DFT results

- Cs<sub>3</sub>Ag<sub>2</sub>F<sub>9</sub> (space group P-3m1): DFT-r2SCAN effective hole mass parallel to the ab plane 6.3 mₑ
- Na<sub>2</sub>LiAgCl<sub>4</sub> (space group Imma): DFT-r2SCAN hole effective mass along the a axis 2.3 mₑ, m<sub>h</sub>* (∥ b) 3.7 mₑ, m<sub>h</sub>* along c 4.8 mₑ
- Tl2Se2O5 (space group P1): DFT-r2SCAN m<sub>h</sub>* (2° from a) 1.8 mₑ, m<sub>h</sub>* at 16° from [01−1] 3.8 mₑ, m<sub>h</sub>* at 18° from [011] 8.9 mₑ
- CdAu<sub>2</sub>O<sub>4</sub> (space group I4<sub>1</sub>/a): DFT-r2SCAN effective hole mass parallel to the ab plane 2.2 mₑ, m<sub>h</sub>* along c 1.8 mₑ
- CoAuS<sub>2</sub> (space group P2/c): DFT-r2SCAN hole band mass in a direction inclined at 19° to [001] 0.12 mₑ, hole effective mass at 19° from the normal to the bc plane 1.4 mₑ, m<sub>h</sub>* (∥ b) 5.0 mₑ
- Te<sub>6</sub>O<sub>11</sub>Cl<sub>2</sub> (space group Cmcm): r2SCAN+rVV10 m<sub>h</sub>* (∥ b) 1.8 mₑ, m<sub>h</sub>* along c 2.6 mₑ, hole effective mass along the a axis 17 mₑ
- TlNiF<sub>6</sub> (space group P-1): r2SCAN+U m<sub>h</sub>* at 5° from [1−11] 1.1 mₑ, m<sub>h</sub>* at 22° from [1−1−1] 3.0 mₑ, m<sub>h</sub>* at 17° from [110] 4.2 mₑ
- MgGa2TeSe3 (space group P1): r2SCAN+rVV10 hole band mass in a direction inclined at 17° to [001] 0.32 mₑ, m<sub>h</sub>* (19° from b*) 2.6 mₑ, hole effective mass at 14° from the normal to the bc plane 3.5 mₑ
- Ba<sub>4</sub>Nd<sub>2</sub>Cu<sub>2</sub>O<sub>9</sub> (space group P-4n2): DFT-r2SCAN m<sub>h</sub>* along c 0.37 mₑ
- Li2PdBr6 (space group P-31m): r2SCAN+rVV10 effective hole mass parallel to the ab plane 4.7 mₑ, m<sub>h</sub>* along c 2.0 mₑ
- NiCrO<sub>3</sub> (space group P-1): r2SCAN+U hole band mass in a direction inclined at 15° to [001] 1.1 mₑ, m<sub>h</sub>* at 17° from [1−11] 2.7 mₑ, m<sub>h</sub>* (13° from b*) 4.7 mₑ
- YGa2BO6 (space group C2/c): DFT-r2SCAN hole effective mass at 10° from the normal to the bc plane 1.6 mₑ, hole band mass in a direction inclined at 10° to [001] 3.1 mₑ, m<sub>h</sub>* (∥ b) 5.3 mₑ